Computed values

When lutetium ruthenium boride (LuRu4B4) [I41/acd] is calculated with r²SCAN, the 5d-projected local density of states at the Fermi level per eV per lutetium atom is 0.60, the 4f-projected local density of states at the Fermi level per eV per lutetium atom is 0.012, the 4d-projected local density of states at the Fermi level per eV per ruthenium atom is 1.27 and the 2p-projected local density of states at the Fermi level per eV per boron atom is 0.22.
When niobium rhodium boride (Nb2Rh6B) [Fm-3m] is calculated with r²SCAN, the 4d-projected local density of states at the Fermi level per eV per niobium atom is 0.24, the 4d-projected local density of states at the Fermi level per eV per rhodium atom is 0.70 and the 2p-projected local density of states at the Fermi level per eV per boron atom is 0.060.
We ran r²SCAN+rVV10 on La5As4Br [I4/m] and found that its 5d-projected local density of states at the Fermi level per eV per lanthanum atom is 0.51, its 4f-projected local density of states at the Fermi level per eV per lanthanum atom is 0.086, its 4s-projected local density of states at the Fermi level per eV per arsenic atom is 0.002, its 4p-projected local density of states at the Fermi level per eV per arsenic atom is 0.074 and its 4p-projected local density of states at the Fermi level per eV per bromine atom is 0.028.
We ran r²SCAN on intermetallic SrIr [P63/mmc] and found that its 4d-projected local density of states at the Fermi level per eV per strontium atom is 0.13 and its 5d-projected local density of states at the Fermi level per eV per iridium atom is 0.29.
When Ba4Mg3Zn [P4/mmm] is calculated with r²SCAN, the 5d-projected local density of states at the Fermi level per eV per barium atom is 1.01 and the 3d-projected local density of states at the Fermi level per eV per zinc atom is 0.005.
We ran r²SCAN+rVV10 on potassium cerium sulfide (KCe2S6) [Immm] and found that its 5d-projected local density of states at the Fermi level per eV per cerium atom is 0.042, its 4f-projected local density of states at the Fermi level per eV per cerium atom is 2.24 and its 3p-projected local density of states at the Fermi level per eV per sulfur atom is 0.013.
When intermetallic DyTl [Pm-3m] is calculated with r²SCAN, the 5d-projected local density of states at the Fermi level per eV per dysprosium atom is 1.00, the 6s-projected local density of states at the Fermi level per eV per thallium atom is 0.057 and the 6p-projected local density of states at the Fermi level per eV per thallium atom is 0.26.
We ran r²SCAN on intermetallic V6FeNi [Pm-3] and found that its 3d-projected local density of states at the Fermi level per eV per vanadium atom is 0.68, its 3d-projected local density of states at the Fermi level per eV per iron atom is 0.38 and its 3d-projected local density of states at the Fermi level per eV per nickel atom is 0.66.
We ran r²SCAN+rVV10 on Ba2GaGeAs [Pmmn] and found that its 4p-projected local density of states at the Fermi level per eV per arsenic atom is 0.10.
We ran r²SCAN on manganese arsenide (MnAs2) [Pnnm] and found that its 3d-projected local density of states at the Fermi level per eV per manganese atom is 0.42, its 4s-projected local density of states at the Fermi level per eV per arsenic atom is 0.021 and its 4p-projected local density of states at the Fermi level per eV per arsenic atom is 0.21.
We ran r²SCAN on titanium niobium carbide (Ti2NbC3) [Pnma] and found that its 3d-projected local density of states at the Fermi level per eV per titanium atom is 0.33, its 4d-projected local density of states at the Fermi level per eV per niobium atom is 0.37 and its 2p-projected local density of states at the Fermi level per eV per carbon atom is 0.14.
When strontium platinum phosphide (Sr2Pt8P) [Amm2] is calculated with r²SCAN, the 4d-projected local density of states at the Fermi level per eV per strontium atom is 0.12, the 5d-projected local density of states at the Fermi level per eV per platinum atom is 0.40 and the 3p-projected local density of states at the Fermi level per eV per phosphorus atom is 0.22.